Computed values

We ran r²SCAN+U+rVV10 on Ni$_7$O$_{24}$P$_6$ [P$\bar{1}$, #2] and found that its bulk elastic modulus is 113 GPa.

When GdMnSi [P4/nmm, #129] is calculated with DFT-r2SCAN, the V$_{zz}$ at the Gd nucleus is -2.88 ×10²¹ V/m², the gadolinium electric field gradient (EFG) asymmetry parameter is 0.41, the absolute value of the nuclear quadrupole coupling constant of gadolinium is 88.3 MHz, the highest nuclear quadrupole resonance frequency of gadolinium is 45.4 MHz, the V$_{zz}$ at the Mn nucleus is -1.24 ×10²¹ V/m² and the manganese electric field gradient (EFG) asymmetry parameter is 0.00.

We ran r²SCAN with HSE06 band edges on nickel substituting for gallium (NiGa) in CaGa$_2$S$_4$ [Fddd, #70] (Wyck. 32h, x/a = 0.12, y/b = 0.26, z/c = 0.75, allowed chemical potentials that minimize the defect's E$_f$) and found that its E$_{form}$ at the VBM (q = +1) is 0.76 eV, its E$_{form}$ at the VBM (q = -1) is 2.62 eV, its E$_{form}$ at the VBM (q = -2) is 5.92 eV and its E$_{form}$ at the VBM (q = -3) is 10.04 eV.

When PTe$_2$V$_2$ [R$\bar{3}$m, #166] is calculated with r²SCAN+rVV10, the E$_{exf}$ is 22.1 meV/Å^2, the E$_{exfol}$/atom is 49 meV/atom, the exfoliation energy relative to a lower-energy bulk stacking is 23.2 meV/Å^2, the monolayer DOS at E$_F$ is 0.42 per eV per atom and the monolayer work function is 5.19 eV.

We ran r²SCAN+rVV10 on P63/mmc ScAl3C3(0001) on R-3 CaPtF6(01-12) and found that its ideal work of separation is 2.93 J/m^2 and its minimum distance across the interface d$_{min}$ is 1.98 Å.

When the (100) face of C$_2$H$_3$CuN$_4$S [P2$_1$/c, #14] (terminated by H (out of CH), with C (out of CH) and 2 H beneath, from the bulk band edges) is calculated with r²SCAN+rVV10, the conduction band minimum below the vacuum level is 1.21 eV.

We ran DFT-r2SCAN on AuCaInMg [Amm2, #38] and found that its modulus of rigidity is 22.9 GPa, its tensile modulus is 60.5 GPa, its Poisson's ratio σ is 0.32, its D$_{calc}$ is 6.64 g/cm³, its inverse volume compressibility is 55.4 GPa and its universal anisotropy index (5G_V/G$_R$ + K$_V$/K$_R$ − 6) is 1.9.

We ran DFT-r2SCAN on MnNi$_{15}$V$_4$ [P4/mmm, #123] and found that its distance between the nearest vanadium and nickel atoms is 2.42 Å, its minimum Ni–Ni interatomic distance is 2.46 Å and its distance between the nearest manganese and nickel atoms is 2.50 Å.

We ran r²SCAN+rVV10 on CoHfS$_3$ [P4/mmm, #123] and found that its D$_{calc}$ is 7.12 g/cm³, its energy above the convex hull of competing phases is 324 meV/atom, its cohesive energy of the solid is 5.14 eV per atom and its DOS at the Fermi level is 0.36 per eV per atom.

When SiZn [R$\bar{3}$m, #166] is calculated with r²SCAN+D3(BJ)-ATM (remark: doubtful), the mean Fermi velocity ⟨v$_F$⟩ is 12.03 10⁵ m/s.

We ran r²SCAN + spin-orbit coupling on ThSiS [I4/mmm] (remark: The undoped crystal's own electrons and holes change the coefficient by 10 μV/K or more up to 10²¹ per cm³ at 300 K, up to 10²¹ at 600 K and up to 10²¹ at 900 K, and the second set's often at heavier doping and lower temperature too. Those values hang on the overlap, and on giving electrons and holes the same relaxation time. r2SCAN can close a real gap. HSE06 gives these bands no gap) and found that its undoped Seebeck coefficient α at 600 K (scattering rate ∝ DOS) is 40 μV K⁻¹ and its undoped Seebeck coefficient α at 900 K (scattering rate ∝ DOS) is 43 μV K⁻¹.

When Sc$_3$SnZr [P2$_1$/m, #11] is calculated with DFT-r2SCAN, the tin 5p occupation number per atom is 3.3 and the occupied Sn 5p band center relative to the Fermi level is -2.72 eV.